At the LDA level, AgGaTe₂ in I4̄2d shows a unit cell volume (Z = 4) of 459.5 Å³ and a volume per atom of 28.72 Å³. At the MACE-MPA-0 (machine-learned potential) level, LaPbAlNbO₆ in F4̄3m shows a unit cell volume of 497.5 Å³ and a number of atoms in the cell of 40. At the PBEsol level, Cd₃HgS₃Se in Pm shows a unit cell volume of 206.8 Å³, a number of atoms in the cell of 8 and a volume per atom of 25.85 Å³. According to r2SCAN, MnCoSi in P4/nmm has a unit cell volume of 76.32 Å³, a number of formula units Z of 2 and a volume per atom of 12.72 Å³. At the r2SCAN level, Ag₂AlF₆ in Pnnn shows a unit cell volume (Z = 4) of 490.7 Å³. According to TM, CaMgCu in I4mm has a unit cell volume of 129.6 Å³, a number of formula units Z of 2 and a volume per atom of 21.61 Å³. According to PET-OMat-S (machine-learned potential), Hf₃PdCoPtAl₃ in P6̄ has a unit cell volume (9 atoms) of 152.1 Å³. According to PBEsol, zinc-blende SnC in F-43m has a unit cell volume (8 atoms) of 127.1 Å³.